Calculated properties

chromium vanadium tungsten oxide Cr2VWO8 [C2/m] | r2SCAN+U | cell volume: 246.2 Å³ | number of formula units Z: 2